r2SCAN meta-GGA predicts that Ag₂F₈InLa (P2/m) has a calculated bandgap of 2.2 eV.

DFT-LDA predicts that AuGaV (P6̄2m) (remark: not the ground state) has a calculated bandgap of 0.0 eV.

r²SCAN+SOC gives AgCuP (F4̄3m) a calculated bandgap of 0.0 eV.

HSE06 hybrid DFT predicts that Cl₈PbRb₂Rh (P1̄) has a calculated bandgap of 0.8 eV.

HSE06 hybrid DFT gives Rb3Fe2Se4 (Pnma) a calculated bandgap of 2.4 eV.

HSE06 hybrid DFT predicts that Li₄P₄O₈N₄H₄·4H₂O (P1̄) has a calculated bandgap of 6.3 eV.

sX-LDA gives Al₂AsIn₃Sb₄ (R3m) (remark: doubtful: the gap is so narrow that the bands may be crossed or inverted) a calculated bandgap of 0.1 eV.

HSE06 hybrid DFT predicts that VW3CN3 (P-6m2) has a calculated bandgap of 0.0 eV.